Calculated properties

When ThRh2 in P6_3/mmc, No. 194 is calculated with DFT (r2SCAN), the root-mean-square displacement of Th along one axis at 0 K is 0.032 Å and the root-mean-square displacement of Rh along one axis at 0 K is 0.042 Å.
We ran r2SCAN+U on AuCrF6 in R-3, No. 148 and found that its root-mean-square displacement of Au along one axis at 0 K is 0.031 Å, its root-mean-square displacement of Cr along one axis at 0 K is 0.038 Å and its root-mean-square displacement of F along one axis at 0 K is 0.063 Å.
When Cd2P3I in C2/c, No. 15 is calculated with DFT (r2SCAN), the root-mean-square displacement of Cd along one axis at 0 K is 0.046 Å, the root-mean-square displacement of P along one axis at 0 K is 0.049 Å and the root-mean-square displacement of I along one axis at 0 K is 0.046 Å.
When Ba2H2Se in P-3m1, No. 164 is calculated with r2SCAN+rVV10, the root-mean-square displacement of Ba along one axis at 0 K is 0.040 Å, the root-mean-square displacement of H along one axis at 0 K is 0.160 Å and the root-mean-square displacement of Se along one axis at 0 K is 0.046 Å.
When Sr6TeSe2S3 in C2/m, No. 12 is calculated with r2SCAN+rVV10, the root-mean-square displacement of Sr along one axis at 0 K is 0.043 Å, the root-mean-square displacement of Te along one axis at 0 K is 0.038 Å, the root-mean-square displacement of Se along one axis at 0 K is 0.044 Å and the root-mean-square displacement of S along one axis at 0 K is 0.055 Å.
We ran DFT (r2SCAN) on Zr5Sn3B in P63/mcm and found that its root-mean-square displacement of Zr along one axis at 0 K is 0.036 Å, its root-mean-square displacement of Sn along one axis at 0 K is 0.035 Å and its root-mean-square displacement of B along one axis at 0 K is 0.061 Å.
We ran DFT (r2SCAN) on Na6WO6 in R-3, No. 148 and found that its root-mean-square displacement of Na along one axis at 0 K is 0.061 Å, its root-mean-square displacement of W along one axis at 0 K is 0.029 Å and its root-mean-square displacement of O along one axis at 0 K is 0.056 Å.
We ran DFT (r2SCAN) on cesium hexafluorobismuthate in R-3, No. 148 and found that its root-mean-square displacement of Cs along one axis at 0 K is 0.051 Å, its root-mean-square displacement of Bi along one axis at 0 K is 0.040 Å and its root-mean-square displacement of F along one axis at 0 K is 0.080 Å.